Computed values

1. MgCu2S2 (I4/mmm): DFT (PBEsol) unit cell volume 152.1 Å³, number of formula units Z 2, volume per atom 15.21 Å³
2. MgRh4Ge6 (I-42m): DFT (r2SCAN) volume of the unit cell 375.1 Å³, number of atoms in the cell 22, volume per atom 17.05 Å³
3. Sr3PdSn3Ge2 (P-62m): DFT (r2SCAN) unit cell volume (Z = 1) 235.6 Å³
4. Rh2PtGa (P4/mmm): DFT (r2SCAN) conventional cell volume (4 atoms) 56.69 Å³, volume per atom 14.17 Å³
5. Ag3VSe4 (P-43m): r2SCAN+rVV10 unit-cell volume (Z = 1) 225.4 Å³
6. W2Ir3B5 (Imm2): r2SCAN+rVV10 cell volume V 211.4 Å³, number of atoms in the cell 20
7. TaMo4S10 (Cm): r2SCAN+D3(BJ) unit cell volume (30 atoms) 540.0 Å³
8. Pt2Xe3F14 (P1): r2SCAN+D4 conventional cell volume 349.8 Å³, number of atoms in the cell 19
9. SnGeSi2O8 (Cmmm): rigid-ion Morse (force field) unit cell volume 226.9 Å³, number of atoms in the cell 24
10. ScW5 (C2/m): HISS conventional cell volume 196.4 Å³, number of atoms in the cell 12, volume per atom 16.37 Å³
11. CuSiS2Se (C2/m): r2SCAN+rVV10 unit-cell volume 411.3 Å³, number of formula units Z 4
12. NaIr3B2 (P6/mmm): DFT (r2SCAN) cell volume V 78.06 Å³, number of formula units Z 1
13. BaYPt2P2 (P-3m1): MACE-MPA-0 (machine-learned potential) unit-cell volume 129.6 Å³, number of formula units Z 1, volume per atom 21.60 Å³
14. CaRh2Ge2 (I4/mmm): MACE-MPA-0 (machine-learned potential) unit cell volume (Z = 2) 184.1 Å³
15. Ge4SSe3 (R-3m): DFT (PBEsol) volume of the conventional unit cell (hexagonal axes) 500.5 Å³, number of formula units Z 3
16. PtPdSi2 (Pmc21): LAK unit cell volume (Z = 2) 123.0 Å³, volume per atom 15.37 Å³
17. wurtzite zinc selenide (P63mc): PW91 unit cell volume (4 atoms) 93.52 Å³
18. Li2AgBi (F-43m): r2SCAN+rVV10 unit cell volume (16 atoms) 308.8 Å³
19. Hf2ZrSnS8 (P2/m): vdW-DF-C09 conventional cell volume (Z = 1) 261.1 Å³, volume per atom 21.76 Å³
20. NaLaTi2O6 (P4/mmm): MACE-MPA-0+D3(BJ) (machine-learned potential) conventional cell volume (Z = 1) 117.4 Å³
21. Co2Ag3Cu11 (P3m1): EAM (force field) unit cell volume 208.5 Å³, number of formula units Z 1
22. SrZnO2 (Pnma): hybrid DFT (HSE06) cell volume 220.8 Å³, number of atoms in the cell 16, volume per atom 13.80 Å³
23. Rb2KGdCl6 (Fm-3m): DFT (r2SCAN) unit-cell volume 1400 Å³, number of formula units Z 4, volume per atom 34.99 Å³
24. Rb2TeSe2 (Cmc21): MACE-MPA-0+D3(BJ) (machine-learned potential) cell volume (20 atoms) 703.9 Å³
25. ZnIn2PbAs4 (I-42m): PBEsol0 cell volume V (Z = 2) 426.8 Å³
26. LiTaIrAl (F-43m): optB86b-vdW unit-cell volume 231.4 Å³, number of formula units Z 4
27. tetragonal La4310: DFT (r2SCAN) cell volume (34 atoms) 409.7 Å³
28. ScTa2Ru3 (P4/mmm): DFT (r2SCAN) volume of the unit cell 95.34 Å³, number of atoms in the cell 6
29. LaY4Cd (P4/mmm): DFT (PBEsol) unit cell volume 178.4 Å³, number of atoms in the cell 6
30. B1 strontium telluride: DFT (r2SCAN) volume of the conventional unit cell 301.6 Å³, number of atoms in the cell 8
31. CsK3NaH5 (Cm): DFT (PBEsol) unit-cell volume (20 atoms) 446.0 Å³, volume per atom 22.30 Å³
32. Ag2GeTe3 (Imm2): DFT (PBEsol) unit-cell volume 363.9 Å³, number of formula units Z 2